Calculated properties

* YMnAu4 (space group P4/mmm): DFT-r2SCAN total magnetic moment per atom 0.7 μB per atom